Simulation summary

With r2SCAN meta-GGA, we obtain for Sc2WRu5Si2 [P4/mbm] an absorptance averaged over the solar spectrum in the opaque limit of 46 %, a daylight transmittance of a 10 nm film of 15 %, a width of the hyperbolic frequency range of 0.00 eV and an average interband dielectric loss factor ε″ over the 800–2500 nm band of 21.